Calculated properties

K₃Lu(PO₄)₂ (space group P2₁/m) (T = 300 K) was studied in DFT-r2SCAN, where its wavenumber below which vibrational modes carry 90% of the heat current equals 233 cm-1.
SrGa2Si2O8 (space group C2/c) (at 300 K) was studied in DFT-r2SCAN, where its wavenumber below which vibrational modes carry 50% of the heat current equals 52 cm-1 and its wavenumber below which vibrational modes carry 90% of the heat current equals 200 cm-1.
Within r2SCAN+rVV10, KLiTe (space group P4/nmm) (at 300 K) is found to have a wavenumber below which vibrational modes carry 50% of the heat current of 49 cm-1 and a wavenumber below which vibrational modes carry 90% of the heat current of 89 cm-1.
Within r2SCAN+rVV10, Rb₂TiP₂ (space group Ibam) (T = 600 K) is found to have a wavenumber below which vibrational modes carry 50% of the heat current of 64 cm-1 and a wavenumber below which vibrational modes carry 90% of the heat current of 355 cm-1.
half-Heusler VRuSb (T = 300 K) was studied in DFT-r2SCAN, where its wavenumber below which vibrational modes carry 50% of the heat current equals 73 cm-1 and its wavenumber below which vibrational modes carry 90% of the heat current equals 159 cm-1.
Within r2SCAN+rVV10, BaSr3Sb2O (space group I4mm) (at 600 K) is found to have a wavenumber below which vibrational modes carry 50% of the heat current of 43 cm-1 and a wavenumber below which vibrational modes carry 90% of the heat current of 131 cm-1.
Within r2SCAN+U, Ni₂Si(P₂O₇)₂ (space group C2/c) (T = 300 K) is found to have a wavenumber below which vibrational modes carry 50% of the heat current of 65 cm-1 and a wavenumber below which vibrational modes carry 90% of the heat current of 245 cm-1.
BN (space group P6̄m2) (T = 600 K) was studied in r2SCAN+rVV10, where its wavenumber below which vibrational modes carry 50% of the heat current equals 499 cm-1 and its wavenumber below which vibrational modes carry 90% of the heat current equals 831 cm-1.
LaAlTe₃ (space group C2/m) (T = 300 K) was studied in r2SCAN+rVV10, where its wavenumber below which vibrational modes carry 50% of the heat current equals 31 cm-1 and its wavenumber below which vibrational modes carry 90% of the heat current equals 92 cm-1.
Within DFT-r2SCAN, NiSi₃P₄ (space group I4̄2m) (T = 300 K) is found to have a wavenumber below which vibrational modes carry 50% of the heat current of 82 cm-1 and a wavenumber below which vibrational modes carry 90% of the heat current of 183 cm-1.
Within DFT-r2SCAN, TlCuPO4 (space group C2/c) (at 300 K) is found to have a wavenumber below which vibrational modes carry 50% of the heat current of 51 cm-1 and a wavenumber below which vibrational modes carry 90% of the heat current of 316 cm-1.
MgP2 (space group Pna21) (at 600 K) was studied in DFT-r2SCAN, where its wavenumber below which vibrational modes carry 50% of the heat current equals 55 cm-1 and its wavenumber below which vibrational modes carry 90% of the heat current equals 128 cm-1.
Within r2SCAN+rVV10, Ba2ZnBi2 (space group Ibam) (at 300 K) is found to have a wavenumber below which vibrational modes carry 50% of the heat current of 30 cm-1 and a wavenumber below which vibrational modes carry 90% of the heat current of 63 cm-1.
Within r2SCAN+rVV10, Ag₂SnTe₂S (space group Cmc2₁) (T = 300 K) is found to have a wavenumber below which vibrational modes carry 50% of the heat current of 17 cm-1 and a wavenumber below which vibrational modes carry 90% of the heat current of 72 cm-1.
ordered Sr₀.₅Ca₀.₅F₂ (space group I4₁/amd) (T = 300 K) was studied in DFT-r2SCAN, where its wavenumber below which vibrational modes carry 50% of the heat current equals 72 cm-1 and its wavenumber below which vibrational modes carry 90% of the heat current equals 228 cm-1.
BaGd₂Se₄ (space group Pnma) (T = 300 K) was studied in r2SCAN+rVV10, where its wavenumber below which vibrational modes carry 50% of the heat current equals 40 cm-1 and its wavenumber below which vibrational modes carry 90% of the heat current equals 95 cm-1.
BaB₁₂H₁₂ (space group P31c) (T = 600 K) was studied in DFT-r2SCAN, where its wavenumber below which vibrational modes carry 50% of the heat current equals 43 cm-1 and its wavenumber below which vibrational modes carry 90% of the heat current equals 74 cm-1.
scheelite YbPO₄ (T = 600 K) was studied in DFT-r2SCAN, where its wavenumber below which vibrational modes carry 50% of the heat current equals 71 cm-1 and its wavenumber below which vibrational modes carry 90% of the heat current equals 342 cm-1.
Within DFT-r2SCAN, Zn₂SnO₄ (space group P4₁22) (T = 600 K) is found to have a wavenumber below which vibrational modes carry 50% of the heat current of 49 cm-1 and a wavenumber below which vibrational modes carry 90% of the heat current of 93 cm-1.
Co₃O₂F₄ (space group P2₁/c) (T = 600 K) was studied in r2SCAN+U, where its wavenumber below which vibrational modes carry 50% of the heat current equals 88 cm-1 and its wavenumber below which vibrational modes carry 90% of the heat current equals 221 cm-1.
Li₆WN₄ (space group P4₂/nmc) (T = 600 K) was studied in DFT-r2SCAN, where its wavenumber below which vibrational modes carry 50% of the heat current equals 68 cm-1 and its wavenumber below which vibrational modes carry 90% of the heat current equals 346 cm-1.
RhSbTe (space group P2₁3) (T = 600 K) was studied in DFT-r2SCAN, where its wavenumber below which vibrational modes carry 50% of the heat current equals 65 cm-1 and its wavenumber below which vibrational modes carry 90% of the heat current equals 141 cm-1.
pseudowollastonite-type BaGeO₃ (T = 600 K) was studied in DFT-r2SCAN, where its wavenumber below which vibrational modes carry 50% of the heat current equals 41 cm-1 and its wavenumber below which vibrational modes carry 90% of the heat current equals 119 cm-1.
LaHICl (space group P63mc) (at 300 K) was studied in r2SCAN+rVV10, where its wavenumber below which vibrational modes carry 50% of the heat current equals 47 cm-1 and its wavenumber below which vibrational modes carry 90% of the heat current equals 114 cm-1.
Within DFT-r2SCAN, Sr2RuNbO6 (space group I4/m) (at 600 K) is found to have a wavenumber below which vibrational modes carry 50% of the heat current of 110 cm-1 and a wavenumber below which vibrational modes carry 90% of the heat current of 328 cm-1.
ZnSeO4 (space group Cmcm) (at 300 K) was studied in DFT-r2SCAN, where its wavenumber below which vibrational modes carry 50% of the heat current equals 65 cm-1 and its wavenumber below which vibrational modes carry 90% of the heat current equals 205 cm-1.
CoNiSi₄ (space group P4/mmm) (T = 600 K) was studied in DFT-r2SCAN, where its wavenumber below which vibrational modes carry 50% of the heat current equals 149 cm-1 and its wavenumber below which vibrational modes carry 90% of the heat current equals 308 cm-1.
Within DFT-r2SCAN, Ba₂Fe₂OSe₂F₂ (space group I4/mmm) (T = 300 K) is found to have a wavenumber below which vibrational modes carry 50% of the heat current of 64 cm-1 and a wavenumber below which vibrational modes carry 90% of the heat current of 195 cm-1.
Within DFT-r2SCAN, Sc₂TeO₆ (space group P321) (T = 300 K) is found to have a wavenumber below which vibrational modes carry 50% of the heat current of 63 cm-1 and a wavenumber below which vibrational modes carry 90% of the heat current of 141 cm-1.
Within r2SCAN+rVV10, Al2SbP (space group P-4m2) (at 300 K) is found to have a wavenumber below which vibrational modes carry 50% of the heat current of 63 cm-1 and a wavenumber below which vibrational modes carry 90% of the heat current of 129 cm-1.
Within DFT-r2SCAN, Mo₂GaC MAX phase (space group P6₃/mmc) (T = 300 K) is found to have a wavenumber below which vibrational modes carry 50% of the heat current of 105 cm-1 and a wavenumber below which vibrational modes carry 90% of the heat current of 209 cm-1.
Within DFT-r2SCAN, Mg₂SnS₄ (space group Pnma) (T = 600 K) is found to have a wavenumber below which vibrational modes carry 50% of the heat current of 46 cm-1 and a wavenumber below which vibrational modes carry 90% of the heat current of 125 cm-1.